First-principles data

cubic MnO<sub>2</sub> (space group Fd-3m), element: Li; r2SCAN+U; average Li intercalation voltage: 3.89 V; theoretical specific capacity for lithium insertion: 148 mAh/g
triclinic AlCrVO<sub>7</sub> (space group P1), element: Li; r²SCAN; average Li intercalation voltage: 3.60 V; theoretical specific capacity for lithium insertion: 108 mAh/g